{"formula": "Al2Au2Y", "sg": "P4/nmm", "xc": "DFT (r2SCAN)", "states at Fermi level with spin-orbit coupling [per eV per atom]": 0.40}